{"compound": "monoclinic Ca2RuPtO6", "space_group": "C2/m, #12", "method": "r2SCAN meta-GGA", "conventional cell volume (20 atoms) [Å³]": 227.3}
{"compound": "orthorhombic MgAg2SnTe4", "space_group": "Fmm2, #42", "method": "HSE06 hybrid DFT", "conventional cell volume (32 atoms) [Å³]": 1079, "volume per atom [Å³]": 33.71}
{"compound": "Ru2Cu2Zn3Cd", "space_group": "Fmmm", "method": "SevenNet-0 (machine-learned potential)", "conventional cell volume [Å³]": 455.2, "number of formula units Z": 4}
{"compound": "tetragonal K2TaVO6", "space_group": "P4mm, #99", "method": "MACE-MPA-0 (machine-learned potential)", "conventional cell volume (10 atoms) [Å³]": 154.6}